{"formula": "Mn₃SiS₂F₆", "sg": "C2", "xc": "r²SCAN+U", "highest phonon frequency [cm-1]": 792, "highest longitudinal phonon frequency at gamma [cm-1]": 792, "mean phonon frequency [cm-1]": 301, "Debye temperature of the mean phonon frequency [K]": 577, "widest phonon gap [cm-1]": 157, "zero point energy [meV/atom]": 55.9}
{"formula": "KMnP₄O₁₂", "sg": "C2/m", "xc": "r²SCAN+U", "highest phonon frequency [cm-1]": 1331}